Simulation summary

Crystal; Symmetry; Case; expt.; Functional; Remark; Result
AlSnS2; R-3m; -; -; SCAN; -; "electronic DOS in a window of about ±0.2 eV centered on the Fermi energy 0.165 states/eV per atom; average Fermi velocity 9.186 10⁵ m/s"
CaCu5-type YCo5; -; [11-20], [1-100] shear strain component = +2.25%; unstrained YCo5 (CaCu5 type, P6/mmm): ordered moment 1.72 μB (for Co, 3g site, neutron diffraction); PBEsol; -; "electronic DOS in a window of about ±0.2 eV centered on the Fermi energy 1.570 states/eV per atom; electron spin polarization in an energy window around EF -76.38 %; maximum site-projected spin moment 1.469 μB; energy difference ΔE with respect to the unstrained lattice 0.990 meV atom⁻¹; shearing stress (τ) 1.148 GPa"
NbCoGa2; P4/mmm; -3% uniaxial strain along [100]; -; r2SCAN; -; "electronic DOS in a window of about ±0.2 eV centered on the Fermi energy 0.408 states/eV per atom; average Fermi velocity 4.805 10⁵ m/s; electron spin polarization in an energy window around EF -0.01 %; maximum site-projected spin moment 0.790 μB; energy difference ΔE with respect to the unstrained lattice 8.224 meV atom⁻¹; uniaxial stress (+ tensile, − compressive) -6.404 GPa"
VRu2Cd; Fm-3m; at 10 GPa; -; HSE06; -; "electronic DOS in a window of about ±0.2 eV centered on the Fermi energy 0.696 states/eV per atom; average Fermi velocity 3.946 10⁵ m/s"
Pt3Ni; P4/mmm; -; -; PBEsol+SOC; -; "electronic DOS in a window of about ±0.2 eV centered on the Fermi energy 1.545 states/eV per atom; maximum site-projected spin moment 0.587 μB; largest magnitude of the atomic orbital moment μL 0.043 μB"
Ba2RuCdN; P4/mmm; lattice fixed to that of Ba2RuZnN; -; GAM; -; electronic DOS in a window of about ±0.2 eV centered on the Fermi energy 0.593 states/eV per atom
TiV2Au; F-43m; lattice fixed to that of TiV2Ir; -; r2SCAN; -; "electronic DOS in a window of about ±0.2 eV centered on the Fermi energy 1.142 states/eV per atom; average Fermi velocity 2.354 10⁵ m/s; direction-averaged ωp 3.832 eV; orientationally averaged ρλ figure of merit 8.842 10⁻¹⁶ Ω m²"
Ca3Zn2Ga; P4/mmm; biaxial ε∥ = +0.5%, (100) plane; -; r2SCAN+SOC; -; "electronic DOS in a window of about ±0.2 eV centered on the Fermi energy 0.490 states/eV per atom; energy difference ΔE with respect to the unstrained lattice 0.200 meV atom⁻¹; average in-plane stress (tensile positive) 0.351 GPa"
Pd2Sn; P63/mmc; -; -; HSE03; -; electronic DOS in a window of about ±0.2 eV centered on the Fermi energy 0.351 states/eV per atom
ordered MoSi0.5Ge1.5; Cm; -; -; BEEF-vdW; doubtful: the average over energy may be far from the value at the Fermi level itself, and can even change the other way; electronic DOS in a window of about ±0.2 eV centered on the Fermi energy 0.188 states/eV per atom
HfPt2B2; I4/mmm; -; -; HSE06; -; electronic DOS in a window of about ±0.2 eV centered on the Fermi energy 0.243 states/eV per atom
AmO2; I4_1/amd; -; -; r2SCAN-L; doubtful; "electronic DOS in a window of about ±0.2 eV centered on the Fermi energy 0.694 states/eV per atom; electron spin polarization in an energy window around EF 100 %"